DFT results

r2SCAN+rVV10 gives RhBi$_2$S$_4$Cl (C2/m) a field gradient Vzz (Bi) of -38.7 ×10²¹ V/m², a field gradient's asymmetry (Bi) of 0.97, a quadrupole coupling size (Bi) of 395 MHz, a highest NQR line (Bi) of 60.5 MHz, a field gradient Vzz (Rh) of -5.24 ×10²¹ V/m² and a field gradient's asymmetry (Rh) of 0.23.
r²SCAN gives RbSr2NbO5 (Immm) a field gradient Vzz (Rb) of 9.14 ×10²¹ V/m², a field gradient's asymmetry (Rb) of 0.16, a quadrupole coupling size (Rb) of 29.5 MHz, a highest NQR line (Rb) of 14.8 MHz, a field gradient Vzz (Sr) of 5.70 ×10²¹ V/m² and a field gradient's asymmetry (Sr) of 0.36.
r²SCAN predicts that Ag$_2$Mg$_2$La (I4/mmm) has a field gradient Vzz (La) of 3.15 ×10²¹ V/m², a field gradient's asymmetry (La) of 0.00, a quadrupole coupling size (La) of 15.7 MHz, a highest NQR line (La) of 3.36 MHz, a field gradient Vzz (Mg) of -0.80 ×10²¹ V/m² and a field gradient's asymmetry (Mg) of 0.00.
r²SCAN predicts that In$_2$Sr$_3$Li (P-3m1) has a field gradient Vzz (Li) of -0.01 ×10²¹ V/m².
r2SCAN+U+rVV10 gives FeBaI$_4$ (I4$_1$22) a field gradient Vzz (Ba) of 0.81 ×10²¹ V/m², a field gradient's asymmetry (Ba) of 0.93, a quadrupole coupling size (Ba) of 4.62 MHz, a highest NQR line (Ba) of 2.62 MHz, a field gradient Vzz (Fe) of 19.8 ×10²¹ V/m² and a field gradient's asymmetry (Fe) of 0.16.
r2SCAN+rVV10 gives TiFr$_2$As$_2$ (Ibam) a field gradient Vzz (Fr) of -12.1 ×10²¹ V/m², a field gradient's asymmetry (Fr) of 0.26, a field gradient Vzz (Ti) of -4.52 ×10²¹ V/m², a field gradient's asymmetry (Ti) of 0.04, a quadrupole coupling size (Ti) of 27.0 MHz and a highest NQR line (Ti) of 5.79 MHz.
r²SCAN predicts that In$_2$ZnPt$_2$PdTi$_3$ (Amm2) has a field gradient Vzz (Pd) of -1.45 ×10²¹ V/m², a quadrupole coupling size (Pd) of 23.2 MHz, a highest NQR line (Pd) of 6.60 MHz, a field gradient Vzz (Zn) of 3.66 ×10²¹ V/m² and a field gradient's asymmetry (Zn) of 0.57.
r2SCAN+U+rVV10 predicts that Mn$_2$Tl$_3$Br$_8$ (C2/m) has a field gradient Vzz (Mn) of 1.52 ×10²¹ V/m², a field gradient's asymmetry (Mn) of 0.98, a quadrupole coupling size (Mn) of 12.1 MHz and a highest NQR line (Mn) of 3.21 MHz.
r2SCAN+U gives CeNiB$_2$O$_6$ (R-3) a field gradient Vzz (Ni) of -0.114 ×10²¹ V/m², a field gradient's asymmetry (Ni) of 0.03, a quadrupole coupling size (Ni) of 0.445 MHz, a highest NQR line (Ni) of 0.223 MHz, a field gradient Vzz (B) of 2.71 ×10²¹ V/m² and a field gradient's asymmetry (B) of 0.00.
r²SCAN predicts that Ta$_3$MgS$_6$ (P6$_3$22) has a field gradient Vzz (Mg) of -0.74 ×10²¹ V/m², a field gradient's asymmetry (Mg) of 0.00, a quadrupole coupling size (Mg) of 3.58 MHz, a highest NQR line (Mg) of 1.07 MHz, a field gradient Vzz (S) of 2.06 ×10²¹ V/m² and a field gradient's asymmetry (S) of 0.94.
r²SCAN predicts that Mg$_2$Sc$_6$CN (Fm-3m) has a field gradient Vzz (Sc) of -7.63 ×10²¹ V/m², a field gradient's asymmetry (Sc) of 0.00, a quadrupole coupling size (Sc) of 40.6 MHz, a highest NQR line (Sc) of 8.69 MHz, a field gradient Vzz (Mg) of 0.00 ×10²¹ V/m² and a field gradient Vzz (C) of 0.00 ×10²¹ V/m².
r²SCAN gives nickel monoaluminide (C2/m) a field gradient Vzz (Ni) of 1.78 ×10²¹ V/m², a field gradient's asymmetry (Ni) of 0.04, a quadrupole coupling size (Ni) of 6.97 MHz, a highest NQR line (Ni) of 3.49 MHz, a field gradient Vzz (Al) of -0.97 ×10²¹ V/m² and a field gradient's asymmetry (Al) of 0.27.
r²SCAN gives Y$_3$AsO$_6$ (Cmc2$_1$) a field gradient Vzz (As) of -24.3 ×10²¹ V/m², a field gradient's asymmetry (As) of 0.07, a quadrupole coupling size (As) of 182 MHz and a highest NQR line (As) of 91.3 MHz.
r²SCAN predicts that Pd$_3$AgNa$_4$O$_8$ (C2/m) has a field gradient Vzz (Ag) of 8.88 ×10²¹ V/m² and a field gradient's asymmetry (Ag) of 0.29.
r²SCAN gives Hf$_2$Mg$_3$ (R-3m) a field gradient Vzz (Hf) of 18.1 ×10²¹ V/m², a field gradient's asymmetry (Hf) of 0.00, a quadrupole coupling size (Hf) of 1474 MHz and a highest NQR line (Hf) of 316 MHz.
r²SCAN gives V2CrPd9 (P4/mmm) a field gradient Vzz (V) of -1.03 ×10²¹ V/m², a field gradient's asymmetry (V) of 0.00, a quadrupole coupling size (V) of 1.29 MHz and a highest NQR line (V) of 0.277 MHz.